Q: What does r²SCAN give for Y2ScMg3 (#123)?
A: The unit cell volume (6 atoms) is 157.6 Å³.

Q: What does r²SCAN give for gamma-MoC?
A: The volume of the conventional unit cell (Z = 1) is 20.76 Å³ and the volume per atom is 10.38 Å³.

Q: What does r²SCAN+rVV10 give for C11H8Cl2N2OZn (#15)?
A: The cell volume (Z = 4) is 1149 Å³.

Q: What does GGA-PBEsol give for Na2MnF6 (Fm-3m)?
A: The unit cell volume (Z = 4) is 446.8 Å³.

Task: estimate the r²SCAN result for Fe3Ni3Sb2As (#174) (remark: not the ground state).
Answer: cell volume V (Z = 1) 133.2 Å³

Task: estimate the rSCAN result for alpha-quartz SiO2 (P3221).
Answer: volume of the conventional unit cell (Z = 3) 113.3 Å³

Task: estimate the r²SCAN result for NbPt3 (#221).
Answer: cell volume (4 atoms) 62.74 Å³

Task: estimate the r²SCAN+rVV10 result for C21H30AuF6Sb (R3).
Answer: volume of the conventional unit cell (hexagonal axes) 1517 Å³, number of formula units Z 3 and volume per atom 8.570 Å³

Q: What does PBE+D4 give for Cu2Cd Laves phase (P63/mmc)?
A: The cell volume V (12 atoms) is 173.9 Å³.

Task: estimate the r²SCAN result for HfNi5As (#123).
Answer: volume of the unit cell 90.44 Å³ and number of atoms in the cell 7

Task: estimate the r²SCAN result for MgSe2 (#12) (remark: doubtful: it relaxed to a cell whose proportions differ from the given one's by over 8%).
Answer: unit-cell volume 148.9 Å³ and number of formula units Z 2

Task: estimate the GGA-PBEsol result for CoPt3Ni2 (#12).
Answer: volume of the unit cell (Z = 2) 155.0 Å³ and volume per atom 12.92 Å³

Task: estimate the r²SCAN result for Ba2SnTe4 (#227).
Answer: unit-cell volume 2490 Å³ and number of atoms in the cell 56

Task: estimate the GGA-PBEsol result for Au6SbAsO8 (P23).
Answer: unit cell volume (16 atoms) 229.7 Å³

Task: estimate the r²SCAN result for Sc4MgPd5 (P4/mmm).
Answer: volume of the unit cell 174.7 Å³ and number of formula units Z 1

Q: What does r²SCAN give for CaAlSiO4(OH) (P212121)?
A: The volume of the conventional unit cell (Z = 4) is 341.6 Å³.

Task: estimate the PBE+U result for Na3AgNiO3 (Cc).
Answer: cell volume V (Z = 4) 492.8 Å³ and volume per atom 15.40 Å³

Q: What does r²SCAN give for ZrHfCN (#8)?
A: The unit-cell volume is 196.3 Å³ and the number of atoms in the cell is 16.

Q: What does r²SCAN give for Sc3SeS2 (#164)?
A: The cell volume V (Z = 1) is 111.4 Å³ and the volume per atom is 18.56 Å³.

Task: estimate the r²SCAN result for Mg2GaBi (#123).
Answer: unit-cell volume 91.80 Å³ and number of atoms in the cell 4

Q: What does GGA-PBEsol give for VSi2 (#63)?
A: The unit-cell volume is 152.8 Å³, the number of formula units Z is 4 and the volume per atom is 12.73 Å³.

Q: What does GGA-PBEsol give for KBa2BiO5 (Immm)?
A: The volume of the conventional unit cell is 333.8 Å³ and the number of formula units Z is 2.

Task: estimate the optB88-vdW result for GaGeSb2 (#166).
Answer: unit cell volume (hexagonal axes) 308.1 Å³, number of formula units Z 3 and volume per atom 25.68 Å³

Task: estimate the GGA-PBEsol result for Zn4SiGe3O12 (#8).
Answer: cell volume 523.6 Å³ and number of atoms in the cell 40